Within r2SCAN, TiBe2C2 [P-3m1] is found to have a modulus of rigidity of 231 GPa and an elastic modulus (E) of 521 GPa.

scheelite-type ScVO4 [#88] was studied in r2SCAN, where its modulus of rigidity equals 52 GPa and its elastic modulus (E) equals 143 GPa.